Simulation summary

Crystal	Symmetry	System	Method	Remark	Result
AcBiOF$_{4}$	P3m1, trigonal	(01$\bar{1}$1) facet	r²SCAN	-	surface energy γ 0.58 J m-2
Cs$_{2}$K$_{2}$OAt$_{2}$	I4/mmm, tetragonal	-	HSE06	-	theoretical direct band gap 2.259 eV; VRH shear modulus G 4.61 GPa; VRH Young's modulus 12.00 GPa; stiffness matrix element C11 21.14 GPa; stiffness matrix element C12 10.58 GPa; stiffness matrix element C13 3.58 GPa
hexagonal PdTe(10$\bar{1}$0) on tetragonal In(101)	-	-	r2SCAN+rVV10	-	work of interfacial separation 1.14 J m-2; shortest nearest-neighbor distance across the interface 2.72 angstrom; contact potential difference 0.99 eV
AlN	-	nitrogen–germanium defect pair (N$_\text{i}$–Ge$_\text{Al}$)	r²SCAN	the host may rearrange around Ge_Al–N_i(-4); Ge_Al–N_i(-4) may not be converged	pair binding energy (isolated defects minus complex) for (Ge$_\text{Al}$–N$_\text{i}$)$^{4-}$ formed from Ge$_\text{Al}^{1-}$ + N$_\text{i}^{3-}$ 0.55 eV
CrThS$_{3}$	Pnma, orthorhombic	(100) facet, outermost layer 2 S, subsurface Th and S	r²SCAN	-	direction-averaged surface stress (tensile positive) 0.7 N/m
ScAgAuZn	F$\bar{4}$3m, cubic	-	r²SCAN	-	G-modulus 23.8 GPa; E-modulus 66.5 GPa; negative ratio of transverse to axial strain 0.40; crystallographic density D$_{x}$ 9.96 g cm⁻³; bulk modulus of elasticity 111 GPa; Ranganathan–Ostoja-Starzewski anisotropy index 2.6
monolayer MoSe2 on Rh(111)	-	-	r2SCAN+rVV10 with HSE06 band edges	this method failed a lab check: a barrier's change between two contacts, against spectra	electron Schottky barrier 0.92 eV; hole Schottky barrier 0.885 eV
ZrBrCl	R3m, rhombohedral	2D form, number of layers: 2	r2SCAN+D3(BJ)	-	energy of cleavage 0.32 J m-2
cubic NbFeSb(110) on orthorhombic Ag$_{2}$SeO$_{4}$(011)	-	-	r2SCAN+rVV10	-	work of interfacial separation 2.54 J m-2; shortest nearest-neighbor distance across the interface 1.97 angstrom; interface dipole potential step ΔV -1.29 eV
MgLaPtIn3	Pmma	-3% biaxial strain in the (001) plane	PBEsol	-	V/N 21.8 Å3/atom
Ba3P6O6N8	P-3	interstitial N	r2SCAN with HSE06 band edges	further charges may be stable	emission linewidth at 300 K for electron capture by the -2 charge state 0.71 eV
BaAg$_{2}$SiSe$_{4}$	I$\bar{4}$2m, tetragonal	under biaxial strain of +1% in the (001) plane	r²SCAN	-	strain energy per atom 1.315 meV per atom; avg. in-plane stress (+ = tension) 0.803 GPa
Na3Al(HPO4)(PO4)(OH)	C2/m	-	r²SCAN	-	Al-site V$_{zz}$ 1.44 ×10²¹ V/m²; aluminum electric field gradient (EFG) asymmetry parameter 0.79; size of the Al NMR quadrupolar coupling C$_{Q}$ 5.12 MHz; highest ν$_{NQR}$(Al) 1.40 MHz
CoAlB$_{3}$O$_{7}$(OH)	Fmm2, orthorhombic	-	r2SCAN, Reuss's bound at 300 K	-	r2SCAN Reuss-averaged bulk modulus at 300 K 242.1 GPa
monolayer GeSe on Sb(0001)	-	-	r2SCAN+rVV10	-	ideal work of separation (unrelaxed) 0.344 J m-2; interlayer distance 3.246 angstrom; work function Φ of the contact 4.250 eV; change in E$_{vac}$ after adding the 2D layer 0.084 eV
K$_{2}$CrF$_{8}$	C2/m, monoclinic	-	r²SCAN	-	K-site V$_{zz}$ -1.49 ×10²¹ V/m²; potassium electric field gradient (EFG) asymmetry parameter 0.44; size of the K NMR quadrupolar coupling C$_{Q}$ 2.18 MHz; highest ν$_{NQR}$(K) 1.12 MHz; Cr-site V$_{zz}$ 10.0 ×10²¹ V/m²; chromium electric field gradient (EFG) asymmetry parameter 0.10
N-terminated diamond(001) contacted by Cr	-	-	r²SCAN	-	areal energy density of the interface 3.05 J m-2
BaAlSi	P6$_{3}$/mmc, hexagonal	-	r²SCAN	-	E$_{form}$ -0.47 eV/atom
RbMn$_{4}$(PO$_{4}$)$_{3}$	Pnnm, orthorhombic	-	r2SCAN+U	-	Weiss temperature θ$_{W}$ -30 K
BaHAsO$_{4}$·H$_{2}$O	Pbca, orthorhombic	-	r²SCAN	-	Ba-site V$_{zz}$ 8.45 ×10²¹ V/m²; barium electric field gradient (EFG) asymmetry parameter 0.56; size of the Ba NMR quadrupolar coupling C$_{Q}$ 48.2 MHz; highest ν$_{NQR}$(Ba) 25.3 MHz; As-site V$_{zz}$ 10.3 ×10²¹ V/m²; arsenic electric field gradient (EFG) asymmetry parameter 0.08
Cu2ZnSiSe0.417S3.583	Pmn21	random alloy	r²SCAN	-	mean separation between nearest-neighbor copper and selenium atoms 2.41 angstrom; mean separation between nearest-neighbor copper and sulfur atoms 2.29 angstrom; mean separation between nearest-neighbor zinc and selenium atoms 2.44 angstrom; mean separation between nearest-neighbor zinc and sulfur atoms 2.35 angstrom; mean separation between nearest-neighbor silicon and selenium atoms 2.28 angstrom; mean separation between nearest-neighbor silicon and sulfur atoms 2.15 angstrom
NaAcPdO$_{3}$	Immm, orthorhombic	-	r2SCAN shifted to the HSE06 gap	-	long-wavelength refractive index 2.28; ε$_{∞}$ 5.18; refractive index n (λ = 589 nm) 2.43; long-wavelength Δn 0.289; Δn at 589 nm 0.424; optical absorption edge at 1 μm⁻¹ (direct transitions only) 2.73 eV
CaAl$_{4}$O$_{7}$	C2/c, monoclinic	-	r²SCAN	-	average self-force constant of Ca 156 N/m; average self-force constant of Al 431 N/m; average self-force constant of O 292 N/m
double perovskite NaLa$_{2}$TaO$_{6}$	-	at a temperature of 300 K	r²SCAN	-	κ$_{lat}$ 2.1 W/mK; isotopically pure lattice thermal conductivity 2.1 W/mK; phonon thermal conductivity κ$_{ph}$ in grains of size 100 nm 1.6 W/mK; lattice thermal diffusivity α$_{L}$ 0.86 mm²/s; C$_{V}$ per unit volume 2.43 MJ/(m³ K); heat-capacity-weighted anharmonic phonon linewidth as a percentage of frequency 4.1